Crystal	Space group	System	Theory	Remark	Result
Lu₄Zr₃O₁₂	P1	point defect Zr_Lu, 1a site at (0.09, 0.55, 0.25)	r2SCAN with HSE06 band edges	further charges may be stable	unpaired electrons (charge +1) 0.00; unpaired electrons (charge 0) 1
RbMgAsI₆	P312	point defect Li_Mg	HSE06	further charges may be stable	transition level above valence band (0/-1) 0.66 eV; transition level below conduction band (0/-1) 2.56 eV
AgCd2GaSe2S2	Cm	-	AMSET without the carriers' screening of phonons (r2SCAN's bands fitted to HSE06's, with spin-orbit coupling)	-	mobility of electrons at 600 K by AMSET 80 cm²/(V s); peak power factor with electrons at 600 K by AMSET 3.8 μW/(cm K²); Seebeck coefficient with 10¹⁹ electrons per cm³ at 600 K by AMSET -186 μV/K; peak figure of merit with electrons at 600 K for an assumed lattice 0.19; mobility of electrons at 600 K by AMSET along the second-best axis 76 cm²/(V s); rate at which polar phonons scatter electrons in the pure crystal at 600 K 103.0 per ps
BaAl₂S₄	I422	-	r2SCAN+rVV10 shifted to the HSE06 gap	-	refractive index at long wavelengths 2.05; electronic permittivity 4.22; refractive index at 589 nm 2.11; birefringence at long wavelengths 0.037; birefringence at 589 nm 0.041; Abbe number 28
ordered AgGa₀.₅Al₁.₅	P6₃/mmc	-	r²SCAN	-	wavelength (dip in reflectance) 440 nm; reflectance (dip in reflectance) 78 %
InNpCl5	C2/c	-	r2SCAN+rVV10	-	electron density of states mass 13 m_e; effective density of conduction states at 300 K 1.2e+21 per cm³; distance to the next conduction band of its spin 0.00 eV; hole mass 3.4 m_e; hole density of states mass 3.1 m_e; effective density of valence states at 300 K 1.3e+20 per cm³
Ba₂VSe₄	P2₁/m	at 300 kelvin	r2SCAN+rVV10	-	lattice thermal conductivity 1.0 W/(m K); isotopically pure lattice thermal conductivity 1.0 W/(m K); lattice thermal conductivity in 100 nm grains 0.85 W/(m K); lattice thermal diffusivity 0.76 mm²/s; isochoric heat capacity 1.32 MJ/(m³ K); heat capacity weighted anharmonic linewidth percent of frequency 2.3
MgCr2Ge4O12	C2	-	r2SCAN+U	-	mean Bader charge (Mg) 1.77 e; mean Bader charge (Cr) 1.93 e; mean Bader charge (Ge) 2.51 e; mean Bader charge (O) -1.31 e
KYSiS₄	P2₁	at 600 kelvin	r²SCAN	-	lattice thermal conductivity 0.67 W/(m K); isotopically pure lattice thermal conductivity 0.67 W/(m K); lattice thermal conductivity in 100 nm grains 0.61 W/(m K); lattice thermal diffusivity 0.42 mm²/s; isochoric heat capacity 1.61 MJ/(m³ K); heat capacity weighted anharmonic linewidth percent of frequency 6.6
Zr₅Ru₄Pd	P4/mmm	-	r²SCAN	-	wavelength (dip in reflectance) 450 nm; reflectance (dip in reflectance) 45 %
PbGeSi₃	C2/m	-	LDA	doubtful: it includes the strain energy of another functional's geometry	formation energy 0.20 eV per atom
CaLaMg4Pt2	Amm2	-	r²SCAN	-	volume 23.1 Å³ per atom
NiNpSn₂O₈	Cmmm	-	r2SCAN+U	-	electron density of states mass 6.2 m_e; effective density of conduction states at 300 K 3.8e+20 per cm³; distance to the next conduction band of its spin 0.13 eV; hole density of states mass 27 m_e; effective density of valence states at 300 K 3.5e+21 per cm³; distance to the next valence band of its spin 0.08 eV
C₆H₅N₂O₆Rb	P2₁/c	-	r2SCAN+rVV10	-	energy above hull 477 meV/atom; cohesive energy 4.75 eV/atom; density 2.25 g/cm³
C₁₀H₂₄BrN₂NaO₅	C2	-	r2SCAN + spin-orbit coupling	-	valence spin splitting 7 meV; conduction spin splitting 0.00 meV
Ti₃MnCo₄	R3̄m	-	r²SCAN	-	permittivity at 633 nm (ε1) 20; permittivity at 633 nm (ε2) 22
ordered Ba₀.₅Sr₀.₅Mg	P4/mmm	-	r²SCAN	-	colour CIELAB (L*) 79; colour CIELAB (a*) -4; colour CIELAB (b*) 0.00; colour CIELAB (C*) 4
MgBeSi₂P₄	I4̄	(101)-oriented surface, terminated by half a layer of Mg, with P and Si beneath, from the bulk band edges	r²SCAN	-	surface ionization energy 5.47 eV
double perovskite NaLaMgWO₆	C2/m	-	r²SCAN	-	percent change of axes for 1 percent of volume (a) 0.36; percent change of axes for 1 percent of volume (b) 0.25; percent change of axes for 1 percent of volume (c) 0.39
amorphous Fe66Zr17Ga10Mo7	-	-	r²SCAN	a learned potential made the glass	harmonic heat capacity (100 K) 0.228 J/(g K); harmonic heat capacity (150 K) 0.294 J/(g K); harmonic heat capacity (200 K) 0.326 J/(g K); harmonic heat capacity (250 K) 0.343 J/(g K); harmonic heat capacity (300 K) 0.353 J/(g K); harmonic heat capacity (400 K) 0.363 J/(g K)
SrSbS₂F	P1̄	-	r2SCAN+rVV10	-	elastic constant (C44) 13.0 GPa; elastic constant (C55) 16.6 GPa; elastic constant (C66) 20.2 GPa; elastic constant (C14) -0.4 GPa; elastic constant (C15) 1.4 GPa; elastic constant (C16) 0.0 GPa
AgZnAsS₃	Cc	-	r²SCAN	-	mean Bader basin volume (Ag) 21.1 Å³; mean Bader basin volume (Zn) 13.3 Å³; mean Bader basin volume (As) 18.2 Å³; mean Bader basin volume (S) 24.4 Å³
TlV(SO4)2	R-3	-	HSE06	-	computed band gap 3.32 eV
NaHf4Ta5C8Sb2	R-3m	-	r²SCAN	-	bulk modulus 172 GPa